1. cubic cadmium sulfide (F-43m): PBE+D3(BJ) cell volume V (Z = 4) 199.5 Å³
2. Hf<sub>3</sub>NbCN<sub>3</sub> (P3m1): GGA-PBEsol cell volume 90.90 Å³, number of formula units Z 1
3. potassium telluride (Fm-3m): r²SCAN conventional cell volume 546.4 Å³, number of formula units Z 4
4. Bi8In3IrTa3SbO28 (P1): HSE volume of the unit cell (44 atoms) 620.4 Å³